DFT results

* RbFeS2 (C2/c), at 300 K: r²SCAN+rVV10 intragrain lattice thermal conductivity along a for a grain size of 100 nm 1.3 W m-1 K-1, intragrain lattice thermal conductivity along b for a grain size of 100 nm 0.69 W m-1 K-1, κL ∥ c (within one 100 nm grain) 3.7 W m-1 K-1
* Bi2ScInO6 (R3), at 300 K: r²SCAN intragrain lattice thermal conductivity along a for a grain size of 100 nm 2.4 W m-1 K-1, intragrain lattice thermal conductivity along b for a grain size of 100 nm 2.4 W m-1 K-1, κL ∥ c (within one 100 nm grain) 2.1 W m-1 K-1
* Zn5TeSe4 (R3m), at 300 K: r²SCAN intragrain lattice thermal conductivity along a for a grain size of 100 nm 6.5 W m-1 K-1, intragrain lattice thermal conductivity along b for a grain size of 100 nm 6.5 W m-1 K-1, κL ∥ c (within one 100 nm grain) 3.7 W m-1 K-1
* Y5Ge4 (Cmce), at 600 K: r²SCAN (remark: metallic, and in good metals electrons carry most of the heat; by r2SCAN, their part is 6.7 W/(m K) at 300 K; the lattice part leaves out scattering by electrons, so may be too high) intragrain lattice thermal conductivity along a for a grain size of 100 nm 1.1 W m-1 K-1, intragrain lattice thermal conductivity along b for a grain size of 100 nm 1.1 W m-1 K-1, κL ∥ c (within one 100 nm grain) 1.2 W m-1 K-1
* MgSiO3 ilmenite, at 600 K: r²SCAN intragrain lattice thermal conductivity along a for a grain size of 100 nm 10 W m-1 K-1, intragrain lattice thermal conductivity along b for a grain size of 100 nm 10 W m-1 K-1, κL ∥ c (within one 100 nm grain) 6.7 W m-1 K-1
* Na5TaO5 (C2/c), at 300 K: r²SCAN intragrain lattice thermal conductivity along a for a grain size of 100 nm 2.7 W m-1 K-1, intragrain lattice thermal conductivity along b for a grain size of 100 nm 2.0 W m-1 K-1, κL ∥ c (within one 100 nm grain) 2.3 W m-1 K-1
* SrCd2P2 (P-3m1), at 300 K: r²SCAN intragrain lattice thermal conductivity along a for a grain size of 100 nm 2.9 W m-1 K-1, intragrain lattice thermal conductivity along b for a grain size of 100 nm 2.9 W m-1 K-1, κL ∥ c (within one 100 nm grain) 2.0 W m-1 K-1
* TaN (I41md), at 300 K: r²SCAN intragrain lattice thermal conductivity along a for a grain size of 100 nm 88 W m-1 K-1, intragrain lattice thermal conductivity along b for a grain size of 100 nm 88 W m-1 K-1, κL ∥ c (within one 100 nm grain) 47 W m-1 K-1
* HfF4 (P2_1/c), at 300 K: r²SCAN intragrain lattice thermal conductivity along a for a grain size of 100 nm 4.0 W m-1 K-1, intragrain lattice thermal conductivity along b for a grain size of 100 nm 4.0 W m-1 K-1, κL ∥ c (within one 100 nm grain) 3.2 W m-1 K-1
* ZnBeSe2 (Cm), at 300 K: r²SCAN intragrain lattice thermal conductivity along a for a grain size of 100 nm 5.8 W m-1 K-1, intragrain lattice thermal conductivity along b for a grain size of 100 nm 9.4 W m-1 K-1, κL ∥ c (within one 100 nm grain) 6.6 W m-1 K-1
* KLi6TaO6 (R-3m), at 600 K: r²SCAN intragrain lattice thermal conductivity along a for a grain size of 100 nm 3.0 W m-1 K-1, intragrain lattice thermal conductivity along b for a grain size of 100 nm 3.0 W m-1 K-1, κL ∥ c (within one 100 nm grain) 3.3 W m-1 K-1
* Sr4AsPBr2 (P2/m), at 300 K: r²SCAN+rVV10 intragrain lattice thermal conductivity along a for a grain size of 100 nm 1.7 W m-1 K-1, intragrain lattice thermal conductivity along b for a grain size of 100 nm 2.0 W m-1 K-1, κL ∥ c (within one 100 nm grain) 1.2 W m-1 K-1
* CaO2 (Pna2_1), at 300 K: r²SCAN intragrain lattice thermal conductivity along a for a grain size of 100 nm 6.0 W m-1 K-1, intragrain lattice thermal conductivity along b for a grain size of 100 nm 6.6 W m-1 K-1, κL ∥ c (within one 100 nm grain) 5.3 W m-1 K-1
* Ga2TaSbO8 (Cmmm), at 300 K: r²SCAN intragrain lattice thermal conductivity along a for a grain size of 100 nm 8.9 W m-1 K-1, intragrain lattice thermal conductivity along b for a grain size of 100 nm 6.3 W m-1 K-1, κL ∥ c (within one 100 nm grain) 13 W m-1 K-1
* Ga5P3Te2S (Pmm2), at 600 K: r²SCAN intragrain lattice thermal conductivity along a for a grain size of 100 nm 4.9 W m-1 K-1, intragrain lattice thermal conductivity along b for a grain size of 100 nm 3.0 W m-1 K-1, κL ∥ c (within one 100 nm grain) 2.2 W m-1 K-1
* Mg8B5N10I (Imma), at 600 K: r²SCAN intragrain lattice thermal conductivity along a for a grain size of 100 nm 4.0 W m-1 K-1, intragrain lattice thermal conductivity along b for a grain size of 100 nm 3.0 W m-1 K-1, κL ∥ c (within one 100 nm grain) 3.3 W m-1 K-1
* Ba5SrS6 (C2/m), at 600 K: r²SCAN+rVV10 intragrain lattice thermal conductivity along a for a grain size of 100 nm 1.6 W m-1 K-1, intragrain lattice thermal conductivity along b for a grain size of 100 nm 1.5 W m-1 K-1, κL ∥ c (within one 100 nm grain) 1.6 W m-1 K-1
* CaMnP4O12 (C2/c), at 300 K: r²SCAN+U intragrain lattice thermal conductivity along a for a grain size of 100 nm 0.94 W m-1 K-1
* SrTaAsO6 (P312), at 600 K: r²SCAN intragrain lattice thermal conductivity along a for a grain size of 100 nm 2.6 W m-1 K-1, intragrain lattice thermal conductivity along b for a grain size of 100 nm 2.6 W m-1 K-1, κL ∥ c (within one 100 nm grain) 1.4 W m-1 K-1
* CsICl2 (R-3m), at 300 K: r²SCAN+rVV10 intragrain lattice thermal conductivity along a for a grain size of 100 nm 0.51 W m-1 K-1, intragrain lattice thermal conductivity along b for a grain size of 100 nm 0.51 W m-1 K-1, κL ∥ c (within one 100 nm grain) 0.93 W m-1 K-1
* SrCdB2O5 (C2/c), at 300 K: r²SCAN intragrain lattice thermal conductivity along a for a grain size of 100 nm 1.9 W m-1 K-1, intragrain lattice thermal conductivity along b for a grain size of 100 nm 1.8 W m-1 K-1, κL ∥ c (within one 100 nm grain) 1.6 W m-1 K-1
* Sr2ZnCoO2Se2 (P3m1), at 600 K: r²SCAN intragrain lattice thermal conductivity along a for a grain size of 100 nm 2.6 W m-1 K-1, intragrain lattice thermal conductivity along b for a grain size of 100 nm 2.6 W m-1 K-1, κL ∥ c (within one 100 nm grain) 1.2 W m-1 K-1
* NiMnO2F2 (P2/c), at 600 K: r²SCAN+U intragrain lattice thermal conductivity along a for a grain size of 100 nm 4.7 W m-1 K-1, intragrain lattice thermal conductivity along b for a grain size of 100 nm 5.1 W m-1 K-1, κL ∥ c (within one 100 nm grain) 7.0 W m-1 K-1
* ScAl2CON (R-3m), at 600 K: r²SCAN intragrain lattice thermal conductivity along a for a grain size of 100 nm 10 W m-1 K-1, intragrain lattice thermal conductivity along b for a grain size of 100 nm 10 W m-1 K-1, κL ∥ c (within one 100 nm grain) 5.4 W m-1 K-1
* β-BeO, at 600 K: r²SCAN intragrain lattice thermal conductivity along a for a grain size of 100 nm 38 W m-1 K-1, intragrain lattice thermal conductivity along b for a grain size of 100 nm 38 W m-1 K-1, κL ∥ c (within one 100 nm grain) 72 W m-1 K-1
* Rb3Ce2YTe6 (C2/m), at 300 K: r²SCAN+rVV10 intragrain lattice thermal conductivity along a for a grain size of 100 nm 2.1 W m-1 K-1, intragrain lattice thermal conductivity along b for a grain size of 100 nm 1.9 W m-1 K-1, κL ∥ c (within one 100 nm grain) 1.4 W m-1 K-1
* Li14P2O3N6 (P-3), at 600 K: r²SCAN intragrain lattice thermal conductivity along a for a grain size of 100 nm 3.7 W m-1 K-1, intragrain lattice thermal conductivity along b for a grain size of 100 nm 3.7 W m-1 K-1, κL ∥ c (within one 100 nm grain) 3.2 W m-1 K-1
* NdAlGe2O7 (P2_1/c), at 300 K: r²SCAN intragrain lattice thermal conductivity along a for a grain size of 100 nm 3.5 W m-1 K-1, intragrain lattice thermal conductivity along b for a grain size of 100 nm 4.6 W m-1 K-1, κL ∥ c (within one 100 nm grain) 3.4 W m-1 K-1
* NaCa3RuO6 (R-3c), at 300 K: r²SCAN intragrain lattice thermal conductivity along a for a grain size of 100 nm 3.4 W m-1 K-1, intragrain lattice thermal conductivity along b for a grain size of 100 nm 3.4 W m-1 K-1, κL ∥ c (within one 100 nm grain) 4.3 W m-1 K-1
* ZrF4 (P2_1/c), at 300 K: r²SCAN intragrain lattice thermal conductivity along a for a grain size of 100 nm 3.8 W m-1 K-1, intragrain lattice thermal conductivity along b for a grain size of 100 nm 3.6 W m-1 K-1, κL ∥ c (within one 100 nm grain) 3.0 W m-1 K-1
* GeO2 (I-42d), at 600 K: r²SCAN intragrain lattice thermal conductivity along a for a grain size of 100 nm 3.8 W m-1 K-1, intragrain lattice thermal conductivity along b for a grain size of 100 nm 3.8 W m-1 K-1, κL ∥ c (within one 100 nm grain) 2.6 W m-1 K-1
* BaLaZnNbO6 (P1), at 300 K: r²SCAN intragrain lattice thermal conductivity along a for a grain size of 100 nm 1.7 W m-1 K-1, intragrain lattice thermal conductivity along b for a grain size of 100 nm 1.6 W m-1 K-1, κL ∥ c (within one 100 nm grain) 1.6 W m-1 K-1